DFT results

Formula; Space group; Functional; Result
trigonal Rh5Cu; P-3m1, #164; vdW-DF-cx; "cell volume 79.92 Å³; number of formula units Z 1"
trigonal CrS2; P-3m1, #164; r2SCAN+rVV10; unit cell volume (Z = 1) 51.66 Å³
orthorhombic La3Cu2; Fmmm, #69; DFT-r2SCAN; "unit-cell volume 541.4 Å³; number of atoms in the cell 20; volume per atom 27.07 Å³"
tetragonal HgZn3Te4; I-42m, #121; DFT-r2SCAN; "volume of the unit cell (16 atoms) 481.6 Å³; volume per atom 30.10 Å³"
ThNiCuGe2; P4/nmm; DFT-r2SCAN; "conventional cell volume 171.4 Å³; number of formula units Z 2; volume per atom 17.14 Å³"
orthorhombic YAlSi; Cmcm, #63; PET-OMAD-S (machine-learned potential); "unit cell volume (12 atoms) 229.4 Å³; volume per atom 19.11 Å³"
Ba3P; Cmcm; r2SCAN+rVV10; "unit-cell volume 678.9 Å³; number of atoms in the cell 16"
wurtzite CuCl; P63mc; PET-MAD-S 1.6 (machine-learned potential); "volume of the conventional unit cell 76.53 Å³; number of formula units Z 2"
monoclinic HfTi4MoN6; C2/m, #12; r2SCAN+rVV10; "cell volume 238.2 Å³; number of formula units Z 2"
monoclinic MgZn3STe3; Pm, #6; MACE-MPA-0 (machine-learned potential); volume of the conventional unit cell (8 atoms) 226.7 Å³
LiScTaCoCu2Al3; Pm; PET-MAD-S 1.6 (machine-learned potential); volume of the conventional unit cell (9 atoms) 135.2 Å³
hexagonal Mo2Al; P63/mmc, #194; TPSS; "conventional cell volume 91.65 Å³; number of formula units Z 2"